[r2SCAN] CeSeF (P4/nmm): calculated VBM–CBM gap = 0.6 eV